Computed values

At the r2SCAN meta-GGA level, U2CeLiSe4 (P2/m) shows a calculated fundamental gap including spin–orbit effects of 0.00 eV.

According to DFT (PBEsol), PtK2S2 (Cmc2_1) (pressurized to 3 GPa) has a calculated electronic band gap of 1.27 eV.

According to r2SCAN meta-GGA, BiAu3Ca4 (I4/mmm) has a N(EF) with SOC of 0.36 per eV per atom.

At the r2SCAN+rVV10 level, U3PaRb3Te8 (R-3m) shows an energy above hull (E_hull) of 14 meV atom⁻¹, an E_coh of 4.36 eV atom⁻¹ and a calculated density of 6.01 g/cm^3.

At the r2SCAN+SOC level, NiZr2As2 (P6_3/mmc) (remark: The undoped crystal's own electrons and holes change the coefficient by 10 μV/K or more up to 10²¹ per cm³ at 300 K, up to 10²¹ at 600 K and up to 10²¹ at 900 K, and the second set's often at heavier doping and lower temperature too. Those values, of which some even have their sign reversed, hang on the overlap, and on giving electrons and holes the same relaxation time. r2SCAN can close a real gap. HSE06 gives these bands no gap) shows a Seebeck coefficient Sa of the undoped material at 300 K of -15 uV/K, a Seebeck coefficient Sa of the undoped material at 600 K of -26 uV/K, a Seebeck coefficient Sa of the undoped material at 900 K of -28 uV/K, a Sc (undoped, 300 K) of -20 uV/K, a Sc (undoped, 600 K) of -41 uV/K and a Sc (undoped, 900 K) of -55 uV/K.

According to TM, a neutral Hf vacancy (site 4 of 6) in Hf6TiC5N2 (Cm) (42-atom cell, from the pure elements) (remark: doubtful: it includes the strain energy of another functional's geometry) has a defect formation energy of 9.40 eV.

According to r2SCAN+U, ScFeSr3O6 (R-3c) (at 300 kelvin) has an a-axis phonon thermal conductivity κph of 4.3 W/m·K, a κph ∥ b of 4.3 W/m·K and a c-axis phonon thermal conductivity kph of 9.3 W/m·K.

At the PET-OMat-S (machine-learned potential) level, PdCo5 (P-3m1) shows a lowest Γ-point phonon frequency excluding acoustic modes (imaginary reported as negative) of 66.25 1/cm.

At the r2SCAN+rVV10 level, ZnK2Br4 (P2_1/m) shows a band gap pressure coefficient of -12.5 meV/GPa, a calculated V(dE_g/dV) of 0.18 eV, a calculated logarithmic volume derivative of the minimum direct bandgap of 0.18 eV and a bulk modulus B of 14.5 GPa.

According to r2SCAN meta-GGA, K2CuMn2S4H (Aem2) has a site magnetic moment (max.) of 4.01 μB, a volume magnetization μ0M of 0.00 T and an energy of the lowest non-ferromagnetic order relative to the ferromagnetic state of -153 meV per magnetic atom.

At the MS0 level, Au4Lu (C2/m) (remark: doubtful: it includes the strain energy of another functional's geometry) shows a formation enthalpy of -0.66 eV atom⁻¹.

At the r2SCAN meta-GGA level, the (01-18) surface of Zr3NbC2N2 (R-3m) shows an Ead of H using r²SCAN of -0.19 eV.

According to r2SCAN shifted to the HSE06 gap, MgCuBiS3 (P2_1/m) has a long-wavelength refractive index of 3.21, an ε_inf of 10.3, an index of refraction at 589 nm of 3.66, a long-wavelength refractive-index anisotropy of 0.484, a birefringence at 589 nm of 0.938 and a threshold energy for direct absorption of 1 per micrometer of 1.46 eV.

At the DFT (PBEsol) level, Al3Rh (P6_3/mmc) shows a lowest Γ-point phonon frequency excluding acoustic modes (imaginary reported as negative) of 86.82 1/cm, a reflectance (589 nm) of 45.22 %, an index of refraction at 589 nm of 3.574, an extinction coefficient k at 589 nm of 2.275 and an extinction coefficient k at 193 nm of 2.864.

According to HSE06 hybrid DFT, a (110)-oriented surface of Nb3GaO9 (Pmc2_1) (2 O termination above Ga and O, from the bulk band edges) has a CBM depth below vacuum of 4.43 eV.

At the r2SCAN meta-GGA level, CdCu2B2O6 (P2_1/c) shows a mh* along b of 2.7 m_0.

At the r2SCAN meta-GGA level, YCs2F5 (P4/mmm) shows an electron mass m* in the basal (ab) plane of 0.53 m_0 and an electron effective mass along [001] of 0.69 m_0.

At the r2SCAN+rVV10 level, a tetragonal Mn2Au(001)/rhombohedral NaTlO2(10-14) stack (remark: this method failed a lab check: work of separation) shows a work of interfacial separation of 3.03 J/m2.

At the r2SCAN+rVV10 level, a (010)-oriented surface of CH3O3PSn (P2_1/c) (H termination above H and C, from the bulk band edges) shows a CBM depth below vacuum of 1.72 eV.

According to HSE06 hybrid DFT, Cu3Ni2Mg (P6/mmm) (remark: without LO-TO splitting) has a maximum zone-center phonon frequency (no LO-TO splitting) of 340 1/cm.

According to DFT (PBEsol), Bi2CdK4 (R-3m) (remark: without LO-TO splitting) has a maximum zone-center phonon frequency (no LO-TO splitting) of 194 1/cm.

At the EAM (force field) level, Al4Cu5Ni (P3m1) shows a GH of 21.68 GPa, a VRH-averaged elastic modulus E of 59.56 GPa, a second-order elastic constant C11 of 105.0 GPa, a second-order elastic constant C12 of 71.93 GPa, a second-order elastic constant C13 of 54.10 GPa and a second-order elastic constant C33 of 135.6 GPa.

According to r2SCAN+rVV10, CsKSiSeS2 (C2/m) has a mh* (⊥ ab plane) of 1.8 m_0, a mh* along b of 2.7 m_0 and a hole eff. mass (a direction) of 5.7 m_0.

According to r2SCAN meta-GGA, β-Li3TaO4 (C2/c) has a r.m.s. amplitude of vibration of lithium parallel to the a axis at 298 K of 0.121 Å, an rms displacement of Li along the b axis at 298 K of 0.121 Å, an rms displacement of Li along c at 298 K of 0.118 Å, a r.m.s. amplitude of vibration of tantalum parallel to the a axis at 298 K of 0.062 Å, an rms displacement of Ta along the b axis at 298 K of 0.063 Å and an rms displacement of Ta along c at 298 K of 0.060 Å.

At the r2SCAN meta-GGA level, BiGaZn (F-43m) shows an ε″ (interband, 0.5 eV) of 161, an ε″ (interband, 0.75 eV) of 376, an ε″ (interband, 1 eV) of 123, an ε″ (interband, 1.25 eV) of 43, an ε″ (interband, 1.5 eV) of 28 and an ε″ (interband, 2 eV) of 23.

According to DFT (PBE), NiW3B3 (Cmcm) has a largest atomic spin magnetic moment of 0.000 μB.

At the r2SCAN with HSE06 band edges level, substitutional lithium on the mercury site (Li(Hg)) in HgCu2SiTeS3 (Cm) (in the growth regime where the defect forms most readily) (remark: further charges may be stable) shows a formation energy at the VBM for charge state -1 of 0.29 eV.

According to r2SCAN meta-GGA, SnGaRh3Ca (P-6m2) has a density of states at the Fermi energy of 0.53 per eV per atom.

At the r2SCAN meta-GGA level, Ir2NiGa (P4/mmm) shows a G-modulus of 104 GPa, a Young's modulus of 276 GPa, a Poisson's ratio of 0.32, a calculated density of 16.2 g/cm^3, a bulk modulus B of 263 GPa and a universal anisotropy of 1.8.

According to r2SCAN+SOC, positive charge carriers (holes) in RbLuS2O8 (P2/c) (remark: The holes are so heavy that they may hop rather than move in bands, which the calculation assumes) has a Seebeck coefficient at 300 K and a carrier concentration of 1e+18 cm⁻³ of 791 uV/K, a Seebeck coefficient at 300 K and a carrier concentration of 1e+19 cm⁻³ of 592 uV/K, a Seebeck coefficient at 300 K and a carrier concentration of 1e+20 cm⁻³ of 394 uV/K and a Seebeck coefficient at 300 K and a carrier concentration of 1e+21 cm⁻³ of 200 uV/K.

At the r2SCAN+rVV10 with HSE06 band edges level, the anosovite-type Ta3N5(110)/loellingite FeAs2(010) heterojunction shows a VBO (film − the substrate) of -1.27 eV and a CBO (film − the substrate) of -0.36 eV.

At the HSE06 hybrid DFT level, La6TeO12 (R-3) shows a calculated minimum direct band gap of 4.72 eV, a calculated fundamental gap including spin–orbit effects of 4.58 eV and a calculated direct band gap with SOC of 4.71 eV.